{"formula": "ε-In₂S₃", "case": "native In interstitial", "xc": "DFT-HSE06", "remark": "further charges may be stable", "transition level above valence band (+3/+2) [eV]": 1.35, "transition level below conduction band (+3/+2) [eV]": 0.04, "transition level above valence band (+2/+1) [eV]": 1.37, "transition level below conduction band (+2/+1) [eV]": 0.02, "transition level above valence band (+1/0) [eV]": 1.39, "transition level below conduction band (+1/0) [eV]": 0.00}
{"formula": "HfZrO₄", "sg": "Pc", "case": "complex of La on the Hf site and Y on the Zr site, chemically ordered alloy", "xc": "PBE0", "transition level above valence band (0/-2) [eV]": 1.45}
{"formula": "CaAlTaO5", "sg": "C2/c", "case": "O vacancy, site 8f at 0.19 0.44 0.91", "xc": "r2SCAN with HSE06 band edges", "transition level above valence band (+2/0) [eV]": 4.13, "transition level below conduction band (+2/0) [eV]": 1.41, "transition level above valence band (0/-1) [eV]": 5.09, "transition level below conduction band (0/-1) [eV]": 0.46}
{"formula": "Hf2TeS6", "sg": "C2/m", "case": "Nb on Hf's site", "xc": "DD-RSH-CAM", "transition level above valence band (+1/0) [eV]": 1.04, "transition level below conduction band (+1/0) [eV]": 0.81, "transition level above valence band (0/-1) [eV]": 1.45, "transition level below conduction band (0/-1) [eV]": 0.40}
{"formula": "GeAsSe", "sg": "Pnna", "case": "Sb on the Se site", "xc": "DFT-HSE06", "transition level above valence band (+1/0) [eV]": 0.73, "transition level below conduction band (+1/0) [eV]": 1.58, "transition level above valence band (0/-1) [eV]": 1.44, "transition level below conduction band (0/-1) [eV]": 0.86}
{"formula": "calcium ferrite-type MgAl₂O₄", "sg": "Pnma", "case": "antisite Mg on the Al sublattice, 4c position, (x, y, z) = (0.06, 0.25, 0.38)", "xc": "DD-RSH-CAM", "remark": "further charges may be stable", "transition level above valence band (0/-1) [eV]": 2.08, "transition level below conduction band (0/-1) [eV]": 6.99}
{"formula": "chalcopyrite ZnSnP₂", "case": "antisite P on the Sn sublattice", "xc": "DFT-HSE06", "transition level above valence band (+1/0) [eV]": 1.44, "transition level below conduction band (+1/0) [eV]": 0.24}
{"formula": "AgTaS₃", "sg": "Cmcm", "case": "interstitial H atom", "xc": "DFT-HSE06", "transition level above valence band (+1/0) [eV]": 0.36, "transition level below conduction band (+1/0) [eV]": 0.03}
{"formula": "LiZn(CO₃)(OH)", "sg": "Pmn2₁", "case": "native Zn interstitial", "xc": "r2SCAN with HSE06 band edges", "remark": "further charges may be stable", "transition level above valence band (+2/0) [eV]": 3.55, "transition level below conduction band (+2/0) [eV]": 2.37, "transition level above valence band (0/-2) [eV]": 5.11, "transition level below conduction band (0/-2) [eV]": 0.81}
{"formula": "HfTiO₄", "sg": "I-4m2", "case": "vacant O site, 4e Wyckoff site, (x, y, z) = (0, 0, 0.21)", "xc": "DD-RSH-CAM", "remark": "further charges may be stable; By its imaginary polar vibration the perfect crystal would distort at 0 K, and these numbers are for the undistorted form", "transition level above valence band (+2/+1) [eV]": 3.86}
{"formula": "In₆Se₇", "sg": "P2₁/m", "case": "vacant Se site, 2e Wyckoff site, (x, y, z) = (0.16, 0.25, 0.49)", "xc": "r2SCAN+rVV10 with HSE06 band edges", "remark": "further charges may be stable", "transition level above valence band (+2/0) [eV]": 0.26, "transition level below conduction band (+2/0) [eV]": 0.05}
{"formula": "Tb₃CuSiSe₇", "sg": "P6₃", "case": "vacant Cu site", "xc": "DD-RSH-CAM", "remark": "further charges may be stable; 4f levels left out", "transition level above valence band (+1/0) [eV]": 0.26, "transition level below conduction band (+1/0) [eV]": 2.30, "transition level above valence band (0/-1) [eV]": 0.39, "transition level below conduction band (0/-1) [eV]": 2.17}
{"formula": "wurtzite GaN", "sg": "P6₃mc", "case": "complex of Mg on the Ga site and a vacant Ga site", "xc": "DFT-HSE06", "remark": "Mg_Ga–v_Ga(-4) may not be converged; Mg_Ga–v_Ga can rearrange into a lower defect", "transition level above valence band (-3/-4) [eV]": 3.09, "transition level below conduction band (-3/-4) [eV]": 0.11}
{"formula": "BaLaAuTeSe₂", "sg": "Cmcm", "case": "vanadium on the La site", "xc": "r2SCAN+rVV10 with HSE06 band edges", "remark": "further charges may be stable", "transition level above valence band (+1/0) [eV]": 0.02, "transition level below conduction band (+1/0) [eV]": 1.74, "transition level above valence band (0/-1) [eV]": 0.56, "transition level below conduction band (0/-1) [eV]": 1.21}
{"formula": "tetragonal SrWO₄", "case": "Li on the Sr site", "xc": "DFT-HSE06", "transition level above valence band (+1/-1) [eV]": 1.03, "transition level below conduction band (+1/-1) [eV]": 5.01}
{"formula": "Er₃CuSnS₇", "sg": "P6₃", "case": "vacant Sn site", "xc": "DFT-HSE06", "remark": "4f levels left out", "transition level above valence band (-2/-4) [eV]": 1.89, "transition level below conduction band (-2/-4) [eV]": 0.59}